DFT results

- Al1 Ni2 Sn2 (P3̄m1): HSE unit-cell volume 81.99 Å³, number of atoms in the cell 5, volume per atom 16.40 Å³
- Na4TlI3Br2 (C2/m): r²SCAN+rVV10 unit-cell volume 648.0 Å³, number of formula units Z 2, volume per atom 32.40 Å³
- Ga2 Ge1 Mg1 O6 (R3̄): MACE-MPA-0 (machine-learned potential) unit-cell volume (hexagonal axes) 322.7 Å³, number of formula units Z 3
- F1 O4 Sn2 V1 (P2₁/c): r²SCAN+rVV10 unit-cell volume (32 atoms) 424.6 Å³, volume per atom 13.27 Å³
- La1 Ni1 (Cmcm): vdW-DF3-opt2 unit-cell volume (8 atoms) 177.7 Å³
- HfMoGe2 (Immm): MACE-MPA-0 (machine-learned potential) unit-cell volume (8 atoms) 137.1 Å³, volume per atom 17.14 Å³
- Ag1 H4 Na3 O4 (Cm): GGA-PBEsol unit-cell volume 247.2 Å³, number of atoms in the cell 24, volume per atom 10.30 Å³
- SrLaGaO4 (I4mm): GGA-PBE unit-cell volume (Z = 2) 192.9 Å³, volume per atom 13.78 Å³
- Al1 Bi1 La2 O6 (R3̄): SevenNet-0 (machine-learned potential) unit-cell volume (hexagonal axes, 30 atoms) 427.5 Å³
- Cu2 Ge2 La1 (I4/mmm): GGA-PBEsol unit-cell volume 176.0 Å³, number of formula units Z 2
- PbCu15Zn8AlSi7Te32 (P1): HSEsol unit-cell volume (64 atoms) 1716 Å³, volume per atom 26.82 Å³
- Be2 Cs1 F6 Na1 (I4/mmm): r²SCAN unit-cell volume 624.8 Å³, number of formula units Z 4
- Cu1 Ge1 In2 Sr1 (I4mm): GGA-PBEsol unit-cell volume (Z = 2) 223.6 Å³
- Ga2 N1 P1 (P3m1): PET-OMAD-S (machine-learned potential) unit-cell volume 61.97 Å³, number of atoms in the cell 4
- Nb6 Os4 Re3 Ta5 (Cmmm): r²SCAN unit-cell volume 591.5 Å³, number of atoms in the cell 36
- Pd3 Sr2 (Immm): HISS unit-cell volume (Z = 2) 237.4 Å³, volume per atom 23.74 Å³
- Pt1 Se4 Zr1 (P2/m): PBE+D3(BJ) unit-cell volume (Z = 1) 133.3 Å³
- Ga3 O9 Sc2 Tl1 (P6₃cm): r²SCAN unit-cell volume 340.5 Å³, number of formula units Z 2
- Ge3 La5 (P6₃/mcm): B3LYP unit-cell volume (Z = 2) 512.0 Å³
- SrPb4Te5 (R-3m): r²SCAN+rVV10 unit-cell volume (hexagonal axes) 2087 Å³, number of formula units Z 6
- Mn5 Ni7 (Cmmm): r²SCAN unit-cell volume 289.1 Å³, number of atoms in the cell 24
- Pb2MgS2Se (P3m1): GGA-PBEsol unit-cell volume 143.2 Å³, number of formula units Z 1, volume per atom 23.87 Å³
- Ge1 Ru2 Sb1 (Pmc2₁): r²SCAN unit-cell volume 132.8 Å³, number of formula units Z 2
- AuCu3Sn4 (Pmma): GGA-PBEsol unit-cell volume (16 atoms) 311.7 Å³, volume per atom 19.48 Å³